Simulation summary

compound & symmetry & theory & result \\
\hline
monoclinic InSe & C2/m & MACE-MPA-0+D3(BJ) (machine-learned potential) & unit cell volume 211.0 Å³; number of formula units Z 4 \\
potassium copper oxide KCu$_3$O$_4$ & Pm-3n & r2SCAN+U+rVV10 & unit cell volume (16 atoms) 174.2 Å³ \\
Sc4S5 & I4/m & r²SCAN & unit cell volume 348.1 Å³; number of formula units Z 2 \\
GaAl$_4$BAs$_6$ & Cm & r2SCAN+D3(BJ) & unit cell volume (24 atoms) 503.3 Å³ \\